First-principles data

r²SCAN+rVV10 predicts that Na8PdBi7Sb2 (Cmmm) has a net magnetic moment μ of 0.00 μ_B/atom.

r²SCAN gives U2Al3C4 (P6_3/mmc) a net magnetic moment μ of 0.00 μ_B/atom.

r²SCAN predicts that SrPtXe2F6 (Fm-3m) has a net magnetic moment μ of 0.00 μ_B/atom.

r²SCAN gives SrAgBi (P63/mmc) a net magnetic moment μ of 0.00 μ_B/atom.